Simulation summary

With r2SCAN, we obtain for BaCa$_{2}$WN$_{4}$ (Pbca) a volume of the conventional unit cell of 1117 Å³ and a number of formula units Z of 8.

With PBEsol, we obtain for ScGa$_{2}$AlN$_{4}$ (R$\bar{3}$m) a volume of the unit cell (hexagonal axes) of 230.1 Å³ and a number of formula units Z of 3.